Simulation summary

Q: What does MACE-MPA-0 (machine-learned potential) give for Sn2Ge7Si (Cm)?
A: The formation energy from the elements is 0.04 eV per atom.

Q: What does r2SCAN+U give for lithium lead nickel oxide (LiPb2NiO6) (P1)?
A: The formation energy from the elements is -1.21 eV per atom.

Task: estimate the r2SCAN+rVV10 result for barium yttrium palladium oxide (BaY2PdO5) (P4/mbm).
Answer: formation energy from the elements -3.03 eV per atom

Q: What does r2SCAN give for HfSiS (P4/nmm)?
A: The formation energy from the elements is -1.26 eV per atom.